DFT results

In3AlGa2Zn3O12 in Cm | SevenNet-l3i5 (machine-learned potential) | cell volume V (Z = 2) 503.3 Å³
B24 K1 N4 O2 Sb6 Sc21 in P-62m | PBEsol | cell volume V (Z = 1) 771.4 Å³